According to r2SCAN+rVV10, triclinic C₃₂H₃₄N₄O₁₀ (P1̄, No. 2) has a distance to the next valence band of 0.00 eV.
According to r2SCAN, SiO2 (C2/c) has a distance to the next valence band of 0.00 eV.
At the r2SCAN+rVV10 level, cubic Ca₁₂Bi₄PN₃ (Im3̄m, No. 229) shows a distance to the next valence band of 0.00 eV.
At the r2SCAN level, rhombohedral Ag₆MgF₈ (R3̄, No. 148) shows a distance to the next valence band of 0.00 eV.
According to r2SCAN, trigonal AcScUO₆ (P3̄1c, No. 163) has a distance to the next valence band of 0.19 eV.
According to r2SCAN, Sr2RhSbO6 (P21/c) has a distance to the next valence band of 0.00 eV.
At the r2SCAN level, Y6SeO12 (R-3) shows a distance to the next valence band of 0.00 eV.
According to r2SCAN+rVV10, C12H18Br2N2O2 (P-1) has a distance to the next valence band of 0.00 eV.
According to r2SCAN, tetragonal K₄AgF₅ (I4/m, No. 87) has a distance to the next valence band of 0.00 eV.
At the r2SCAN level, rhombohedral TlMgGaO₄ (R3m, No. 160) shows a distance to the next valence band of 0.00 eV.
At the r2SCAN+rVV10 level, rhombohedral CsNaLiP (R3m, No. 160) shows a distance to the next valence band of 0.00 eV.
At the r2SCAN+rVV10 level, orthorhombic LiSrBi (Pnma, No. 62) shows a distance to the next valence band of 0.06 eV.
At the r2SCAN level, monoclinic SrInTaO₅ (C2/c, No. 15) shows a distance to the next valence band of 0.14 eV.
According to r2SCAN, monoclinic K₅Hf₂F₁₃ (C2/m, No. 12) has a distance to the next valence band of 0.00 eV.
According to r2SCAN+rVV10, monoclinic C₁₀H₆O₆ (C2/c, No. 15) has a distance to the next valence band of 0.10 eV.
According to r2SCAN, zinc-blende LaN has a distance to the next valence band of 0.00 eV.
At the r2SCAN+rVV10 level, orthorhombic K₂LiGeBr₅ (Cmc2₁, No. 36) shows a distance to the next valence band of 0.09 eV.
At the r2SCAN+rVV10 level, trigonal KYCdBr₆ (P3̄1c, No. 163) shows a distance to the next valence band of 0.00 eV.
According to r2SCAN+rVV10, orthorhombic Cs₂Se₂S (Cmc2₁, No. 36) has a distance to the next valence band of 0.00 eV.
According to r2SCAN, orthorhombic NaLi₂RuH₅ (Immm, No. 71) has a distance to the next valence band of 0.33 eV.
At the r2SCAN level, tetragonal GaVO₄ (I4̄, No. 82) shows a distance to the next valence band of 0.00 eV.
According to r2SCAN+rVV10, monoclinic Mg₃Te₂Se (Cc, No. 9) has a distance to the next valence band of 0.00 eV.
At the r2SCAN+rVV10 level, monoclinic TaBr₅ (C2/m, No. 12) shows a distance to the next valence band of 0.01 eV.
At the r2SCAN level, Sr3Ga3TaSi2O14 (P321) shows a distance to the next valence band of 0.00 eV.